LiPa8S17 in C2/m, monoclinic / r2SCAN meta-GGA / energy above the hull (EAH): 0.0 meV atom⁻¹ / E_coh per atom: 5.85 eV atom⁻¹ / density of states at the Fermi level: 0.42 per eV per atom / γ_band: 26.0 mJ/(mol K²) / density: 6.85 g cm⁻³ / heat of formation with spin-orbit effects included: -1.906 eV atom⁻¹
CaZn3 in R-3m, rhombohedral / r2SCAN meta-GGA / energy above the hull (EAH): 11 meV atom⁻¹ / E_coh per atom: 1.90 eV atom⁻¹ / density of states at the Fermi level: 0.39 per eV per atom / γ_band: 3.64 mJ/(mol K²) / density: 5.36 g cm⁻³
Hf4CoSi in I422 / PBEsol+DMFT / linear specific heat coefficient γ: 14.196 mJ/(mol K²)
Mg2Rh5P3 in Cmc21, orthorhombic / r2SCAN meta-GGA / energy above the hull (EAH): 78 meV atom⁻¹ / E_coh per atom: 4.83 eV atom⁻¹ / density of states at the Fermi level: 0.29 per eV per atom / γ_band: 6.9 mJ/(mol K²) / density: 7.72 g cm⁻³
Ta5Al in Cmmm, orthorhombic / r2SCAN meta-GGA / energy above the hull (EAH): 72 meV atom⁻¹ / E_coh per atom: 7.32 eV atom⁻¹ / density of states at the Fermi level: 0.93 per eV per atom / γ_band: 13.08 mJ/(mol K²) / density: 14.62 g cm⁻³ / heat of formation with spin-orbit effects included: -0.091 eV atom⁻¹
Zr3NbCo8 in R3m, rhombohedral / r2SCAN meta-GGA / energy above the hull (EAH): 58 meV atom⁻¹ / E_coh per atom: 5.27 eV atom⁻¹ / density of states at the Fermi level: 0.78 per eV per atom / γ_band: 22.1 mJ/(mol K²) / density: 8.46 g cm⁻³
Nb2CN in Imm2, orthorhombic / PBEsol+DMFT / linear specific heat coefficient γ: 5.544 mJ/(mol K²)
Sc2Zn in Cmcm, orthorhombic / r2SCAN meta-GGA / energy above the hull (EAH): 44 meV atom⁻¹ / E_coh per atom: 3.43 eV atom⁻¹ / density of states at the Fermi level: 1.03 per eV per atom / γ_band: 7.29 mJ/(mol K²) / density: 4.20 g cm⁻³
Y2Rh3Ga in R-3m / r2SCAN meta-GGA / energy above the hull (EAH): 0.0 meV atom⁻¹ / E_coh per atom: 5.47 eV atom⁻¹ / density of states at the Fermi level: 0.45 per eV per atom / γ_band: 6.42 mJ/(mol K²) / density: 8.68 g cm⁻³
MoCr7 in R-3m / r2SCAN meta-GGA / energy above the hull (EAH): 57 meV atom⁻¹ / E_coh per atom: 3.70 eV atom⁻¹ / density of states at the Fermi level: 0.15 per eV per atom / γ_band: 2.80 mJ/(mol K²) / density: 7.16 g cm⁻³
Y2FeAu in P4/mmm, tetragonal, +1.5% biaxial strain in the (001) plane / PBEsol+DMFT / linear specific heat coefficient γ: 14.780 mJ/(mol K²)
CaMnFeAs2 in I-4m2, tetragonal / r2SCAN meta-GGA / energy above the hull (EAH): 77 meV atom⁻¹ / E_coh per atom: 3.82 eV atom⁻¹ / density of states at the Fermi level: 0.14 per eV per atom / γ_band: 1.60 mJ/(mol K²) / density: 5.14 g cm⁻³
Ba4PtZn3 in Pmm2, orthorhombic / r²SCAN, harmonic, at constant volume / harmonic phonon specific heat C_ph at 298 K using the r2SCAN functional: 196.8 J/(mol K)
Ni3Al with Sn on 2 of 5 Al sites / r2SCAN meta-GGA / relative formation volume: -10.82 % / formation enthalpy: -0.3044 eV/atom / ΔE vs. competing phases: 0.0167 eV/atom
Co6Ga5Ge in Cmmm, orthorhombic / r2SCAN meta-GGA / energy above the hull (EAH): 24 meV atom⁻¹ / E_coh per atom: 4.02 eV atom⁻¹ / density of states at the Fermi level: 0.26 per eV per atom / γ_band: 7.4 mJ/(mol K²) / density: 9.17 g cm⁻³
ZrNi2B2 in Cmc21, orthorhombic / r2SCAN meta-GGA / energy above the hull (EAH): 52 meV atom⁻¹ / E_coh per atom: 6.12 eV atom⁻¹ / density of states at the Fermi level: 0.58 per eV per atom / γ_band: 6.90 mJ/(mol K²) / density: 7.34 g cm⁻³
Ta2VSi2C5 in P3m1 / PBEsol+DMFT / linear specific heat coefficient γ: 11.48 mJ/(mol K²)
Zr2Ti4Zn3N3 in C2/c, monoclinic / r2SCAN meta-GGA / energy above the hull (EAH): 0.0 meV atom⁻¹ / E_coh per atom: 5.28 eV atom⁻¹ / density of states at the Fermi level: 0.45 per eV per atom / γ_band: 12.8 mJ/(mol K²) / density: 6.27 g cm⁻³
Mn3B4 in Immm, orthorhombic / r²SCAN, quasi-harmonic to first order, at constant pressure, with the electrons' part, if any / r2SCAN isobaric heat capacity at 300 K: 121.1 J/(mol K)
NbMoCr4 in F-43m / r2SCAN meta-GGA / energy above the hull (EAH): 282 meV atom⁻¹ / E_coh per atom: 4.10 eV atom⁻¹ / density of states at the Fermi level: 1.14 per eV per atom / γ_band: 16.08 mJ/(mol K²) / density: 8.22 g cm⁻³
Rb2CaP2O6 in R-3m, rhombohedral / r2SCAN meta-GGA / heat capacity at 50 K and constant volume: 54 J/(mol K) / heat capacity at 100 K and constant volume: 111 J/(mol K) / heat capacity at 200 K and constant volume: 170 J/(mol K) / heat capacity at 298 K and constant volume: 201 J/(mol K) / heat capacity at 600 K and constant volume: 245 J/(mol K) / heat capacity at 1000 K and constant volume: 263 J/(mol K)
Co2Ni9As in P4/mmm / PBEsol+DMFT / linear specific heat coefficient γ: 239.2 mJ/(mol K²)
Cu2OSe in I-42d, tetragonal / PBEsol+DMFT / linear specific heat coefficient γ: 3.512 mJ/(mol K²)
LaPt3Au9 in C2/m, monoclinic / r2SCAN meta-GGA / energy above the hull (EAH): 49 meV atom⁻¹ / E_coh per atom: 4.28 eV atom⁻¹ / density of states at the Fermi level: 0.26 per eV per atom / γ_band: 8.1 mJ/(mol K²) / density: 17 g cm⁻³ / heat of formation with spin-orbit effects included: -0.293 eV atom⁻¹